DFT results

Ti₂AgNiAl₂ in #187 was studied in OFR2, where its conventional cell volume (6 atoms) equals 89.49 Å³.
Within DFT (LDA), Ge₂TeSe in #123 is found to have a volume of the unit cell of 91.82 Å³, a number of formula units Z of 1 and a volume per atom of 22.96 Å³.
Within DFT-PBE, C in Fd-3m is found to have a unit cell volume (8 atoms) of 45.42 Å³ and a volume per atom of 5.678 Å³.
BeCu₂SnTe₄ in #82 was studied in DFT-r2SCAN, where its cell volume (Z = 2) equals 433.0 Å³.
Lu₂Ni₂GaGe₃ in #38 was studied in DFT-r2SCAN, where its unit cell volume equals 270.6 Å³ and its number of formula units Z equals 2.
BP in #187 was studied in r²SCAN+rVV10, where its conventional cell volume (Z = 2) equals 65.26 Å³.
Within DFT (LDA), B₆P in #166 is found to have a volume of the unit cell (hexagonal axes) of 355.5 Å³ and a number of formula units Z of 6.
PtPd₃Ni₄ in #139 was studied in DFT-PBEsol, where its volume of the conventional unit cell (Z = 2) equals 202.7 Å³.
Within DFT-r2SCAN, Ti₅Ta₃N₉ in #1 is found to have a unit cell volume of 174.2 Å³ and a number of formula units Z of 1.
Within DFT-r2SCAN, Cs2AuAlAs2 in P42/m is found to have a cell volume V of 396.1 Å³ and a number of atoms in the cell of 12.
Within DFT-PBEsol, Cs₂Rh₂NiS₄ in #67 is found to have a volume of the unit cell of 874.1 Å³ and a number of atoms in the cell of 36.
Ca4N2HI in R-3m was studied in DFT-PBEsol, where its volume of the unit cell (hexagonal axes) equals 449.9 Å³ and its number of formula units Z equals 3.
Within MS1, BiTe in #123 is found to have a volume of the unit cell (2 atoms) of 65.50 Å³.
Sr₂Au₄Ge₃Si in #115 was studied in DFT-r2SCAN, where its cell volume V equals 211.5 Å³, its number of formula units Z equals 1 and its volume per atom equals 21.15 Å³.
La2Re3O9 in P63/m was studied in DFT-HSE06, where its cell volume V (Z = 2) equals 369.3 Å³.
Within DFT-PBE, argutite (GeO₂) is found to have a unit-cell volume (6 atoms) of 58.31 Å³ and a volume per atom of 9.718 Å³.